InAl5 (space group #123); r²SCAN; cell volume (6 atoms) 105.6 Å³
AlWO4 (space group #2); r²SCAN; conventional cell volume (12 atoms) 117.8 Å³
CoPtCu (space group #12); MACE-MPA-0 (machine-learned potential); unit-cell volume 157.8 Å³; number of atoms in the cell 12; volume per atom 13.15 Å³
Hf6C5 (space group C2/m); r²SCAN+rVV10; cell volume V (Z = 2) 298.1 Å³; volume per atom 13.55 Å³
L12 Fe3Ni; SevenNet-l3i5 (machine-learned potential); volume of the unit cell (4 atoms) 46.36 Å³
Sr2PbSnF8 (space group #99); LDA; unit cell volume 179.5 Å³; number of atoms in the cell 12
Hg2SO4 (space group P2/c); PET-OMat-S+D3(BJ) (machine-learned potential); conventional cell volume (Z = 2) 243.5 Å³
Tl2Cu2TiSe4 (space group C2/m); PBEsol; cell volume V (Z = 2) 385.2 Å³
C14H12CdN6O2S2 (space group #14); r²SCAN+rVV10; cell volume (Z = 2) 816.2 Å³
Cd3Be2S5 (space group #44); PBEsol; volume of the conventional unit cell (20 atoms) 398.1 Å³
Sr2Cu3O5 (space group #65); HSE06 (remark: doubtful: it relaxed to a cell whose proportions differ from the given one's by over 8%); unit cell volume (20 atoms) 269.0 Å³; volume per atom 13.45 Å³
MgCdSn2Sb4 (space group #82); PET-OMAD-S (machine-learned potential); unit cell volume 1645 Å³; number of formula units Z 6; volume per atom 34.28 Å³